Computed values

monoclinic La4CNF2 [P2/m] | DFT-r2SCAN | shear elastic modulus: 45.3 GPa | Young modulus: 116 GPa | Poisson coefficient: 0.27 | density: 6.79 g cm⁻³ | inverse volume compressibility: 83.7 GPa | A^U: 0.65
Ag2MgSnS4 [P-42m] | DFT-r2SCAN | shear elastic modulus: 15.3 GPa | Young modulus: 42.2 GPa | Poisson coefficient: 0.38 | density: 4.24 g cm⁻³ | inverse volume compressibility: 57.2 GPa | A^U: 1.1
hexagonal AuCuSr2P2 [P-6m2] | DFT-r2SCAN | shear elastic modulus: 41.9 GPa | Young modulus: 105 GPa | Poisson coefficient: 0.25 | density: 6.25 g cm⁻³ | inverse volume compressibility: 69.0 GPa | A^U: 0.20
triclinic Ru3Sr3O13 [P-1] | DFT-r2SCAN | shear elastic modulus: 25 GPa | Young modulus: 66 GPa
Mg2V2O7 [C2/c] | DFT-r2SCAN | shear elastic modulus: 35.1 GPa | Young modulus: 87.9 GPa | Poisson coefficient: 0.25 | density: 2.98 g cm⁻³ | inverse volume compressibility: 48.9 GPa | A^U: 1.4; vs measured: Mg2V2O7 (triclinic, P-1): density = 3.26 g/cm³ (from X-ray cell)
monoclinic Mo3AgO10 [P2/c] | r²SCAN+U | shear elastic modulus: 28 GPa | Young modulus: 71 GPa
Pd8Pt2Sn [C2/m] | DFT-r2SCAN | shear elastic modulus: 49.5 GPa | Young modulus: 137 GPa | Poisson coefficient: 0.38 | density: 13.4 g cm⁻³ | inverse volume compressibility: 195 GPa | A^U: 1.9
Bi3(TeO6)(BO3) [P63] | DFT-r2SCAN | shear elastic modulus: 37.2 GPa | Young modulus: 94.8 GPa | Poisson coefficient: 0.27 | density: 7.67 g cm⁻³ | inverse volume compressibility: 70.0 GPa | A^U: 0.19
orthorhombic IrMoSi [Pnma] | DFT-r2SCAN | shear elastic modulus: 136 GPa | Young modulus: 350 GPa | Poisson coefficient: 0.29 | density: 12.4 g cm⁻³ | inverse volume compressibility: 273 GPa | A^U: 0.19
orthorhombic GaPd2Y [Pnma] | DFT-r2SCAN | shear elastic modulus: 34.5 GPa | Young modulus: 94.5 GPa | Poisson coefficient: 0.37 | density: 8.47 g cm⁻³ | inverse volume compressibility: 117 GPa | A^U: 0.51
cubic Ni3BaAs3 [Pm-3n] | DFT-r2SCAN | shear elastic modulus: 5.8 GPa | Young modulus: 16.9 GPa | Poisson coefficient: 0.47 | density: 6.51 g cm⁻³ | inverse volume compressibility: 92.0 GPa | A^U: 0.19
rhombohedral ZnNiBa2 [R3m] | DFT-r2SCAN | shear elastic modulus: 6 GPa | Young modulus: 17 GPa
orthorhombic Ni5CaB2 [Immm] | DFT-r2SCAN | shear elastic modulus: 80.7 GPa | Young modulus: 208 GPa | Poisson coefficient: 0.29 | density: 6.65 g cm⁻³ | inverse volume compressibility: 162 GPa | A^U: 0.75
monoclinic In3AgSr3 [C2/m] | DFT-r2SCAN | shear elastic modulus: 15.1 GPa | Young modulus: 39.2 GPa | Poisson coefficient: 0.30 | density: 5.26 g cm⁻³ | inverse volume compressibility: 31.8 GPa | A^U: 1.2
monoclinic Al16Zn8MnW6V [P2/m] | r²SCAN+rVV10 | shear elastic modulus: 108 GPa | Young modulus: 261 GPa
Pd10InGaAs2 [P4/mmm] | DFT-r2SCAN | shear elastic modulus: 61 GPa | Young modulus: 164 GPa
orthorhombic ZnZr5ScSb [Pmm2] | r²SCAN+rVV10 | shear elastic modulus: 51 GPa | Young modulus: 130 GPa
Hf2TiIn [P4/mmm] | DFT-r2SCAN | shear elastic modulus: 50.9 GPa | Young modulus: 131 GPa | Poisson coefficient: 0.28 | density: 10.5 g cm⁻³ | inverse volume compressibility: 98.7 GPa | A^U: 1.8
monoclinic Zn3PtCa3 [C2/m] | DFT-r2SCAN | shear elastic modulus: 16.4 GPa | Young modulus: 43.9 GPa | Poisson coefficient: 0.33 | density: 5.16 g cm⁻³ | inverse volume compressibility: 43.6 GPa | A^U: 1.6
Y3InC3 [Pmma] | DFT-r2SCAN | shear elastic modulus: 51.7 GPa | Young modulus: 129 GPa | Poisson coefficient: 0.24 | density: 5.29 g cm⁻³ | inverse volume compressibility: 83.1 GPa | A^U: 0.09
cubic K2B6H6 [Fm-3m] | DFT-r2SCAN | shear elastic modulus: 9.2 GPa | Young modulus: 23.5 GPa | Poisson coefficient: 0.28 | density: 1.46 g cm⁻³ | inverse volume compressibility: 18.0 GPa | A^U: 0.15
orthorhombic PtPdLa2Si4 [Amm2] | DFT-r2SCAN | shear elastic modulus: 60.2 GPa | Young modulus: 154 GPa | Poisson coefficient: 0.28 | density: 7.29 g cm⁻³ | inverse volume compressibility: 117 GPa | A^U: 0.12
orthorhombic BeZnTe2 [Pmc21] | r²SCAN+rVV10 | shear elastic modulus: 32.1 GPa | Young modulus: 80.9 GPa | Poisson coefficient: 0.26 | density: 5.44 g cm⁻³ | inverse volume compressibility: 55.9 GPa | A^U: 0.23
trigonal La2CaTe3 [P-3m1] | r²SCAN+rVV10 | shear elastic modulus: 25.9 GPa | Young modulus: 66.7 GPa | Poisson coefficient: 0.29 | density: 5.85 g cm⁻³ | inverse volume compressibility: 51.9 GPa | A^U: 2.7